Y3RuGe2 (Pnma); PBEsol; unit-cell volume (24 atoms) 533.8 Å³; volume per atom 22.24 Å³
CuAuSn (I4/mmm, no. 139); PET-OMAD-S (machine-learned potential); unit-cell volume 212.1 Å³; number of atoms in the cell 12
Sn4SiGe5 (R3m, no. 160); PBEsol; unit-cell volume (hexagonal axes) 813.2 Å³; number of formula units Z 3
PtIrNi2Al4 (Pmm2, no. 25); MS2; unit-cell volume 102.4 Å³; number of atoms in the cell 8
YP (Fm-3m); PBEsol; unit-cell volume 175.9 Å³; number of formula units Z 4; volume per atom 21.99 Å³
Ac2Pu2O7 (Fd-3m, no. 227); r²SCAN+U; unit-cell volume (Z = 8) 1467 Å³
Ga5Al3N3Sb3As2 (P3m1, no. 156); LDA; unit-cell volume 310.8 Å³; number of atoms in the cell 16; volume per atom 19.42 Å³
BaCdBiBr (P4/nmm, no. 129); r2SCAN; unit-cell volume (8 atoms) 264.6 Å³
Rb2KInF6 (Fm-3m, no. 225); PBEsol; unit-cell volume 760.1 Å³; number of formula units Z 4
Pt5NiCu4 (P4/mmm, no. 123); EAM (force field); unit-cell volume 127.5 Å³; number of formula units Z 1
Cs2FCl (R-3m, no. 166); PBE; unit-cell volume (hexagonal axes, Z = 3) 427.9 Å³; volume per atom 35.65 Å³
Ga8P8TeSe31 (P1); optB86b-vdW; unit-cell volume (48 atoms) 1332 Å³; volume per atom 27.74 Å³
Mo5Ag2 (Fmmm, no. 69); EAM (force field); unit-cell volume 457.0 Å³; number of formula units Z 4
RbAgSe (P63/mmc, no. 194); PBEsol; unit-cell volume 172.4 Å³; number of formula units Z 2
ZrSnSe4 (C2/m, no. 12); rev-vdW-DF2; unit-cell volume (Z = 2) 311.4 Å³
Ti3MoIr2 (Cmmm, no. 65); PBEsol; unit-cell volume 175.9 Å³; number of atoms in the cell 12; volume per atom 14.65 Å³
HfZr3S8 (P1, no. 1); PBE; unit-cell volume 249.3 Å³; number of formula units Z 1
CuPbAlAs2 (Pmmm, no. 47); LDA; unit-cell volume (Z = 1) 123.5 Å³
CaTiPt2Sn (I-4m2, no. 119); r²SCAN+SOC; unit-cell volume 206.1 Å³; number of formula units Z 2
K2MnH5 (P4/mmm, no. 123); PBEsol (remark: not the ground state); unit-cell volume 122.0 Å³; number of atoms in the cell 8
In3SbS2 (Fmmm); PBEsol; unit-cell volume (24 atoms) 573.4 Å³
TiWPt6 (P-6m2); LDA; unit-cell volume (Z = 1) 118.1 Å³; volume per atom 14.76 Å³
NaPtTl2F6 (I4/mmm, no. 139); r2SCAN; unit-cell volume (Z = 2) 317.3 Å³
Zr2NbC3 (Immm, no. 71); r2SCAN; unit-cell volume 148.7 Å³; number of formula units Z 2; volume per atom 12.39 Å³